First-principles data

Calculations on Zn<sub>5</sub>TeSe<sub>4</sub> (space group No. 156) (start: r²SCAN, carriers: electrons) with G0W0 from r2SCAN, with spin-orbit coupling where it matters, averaged at 300 K, over all directions yield an average electron effective mass (G0W0) of 0.146 m₀.